Simulation summary

Q: What does r²SCAN give for BrCuErO6Te2 (space group P2_1/c, #14)?
A: The total magnetic moment μ_tot excluding 4f electrons is 0.00 μB per formula unit.

Task: estimate the r²SCAN+U result for BaCoEr2O5 (space group Immm, #71).
Answer: total magnetic moment μ_tot excluding 4f electrons 0.00 μB per formula unit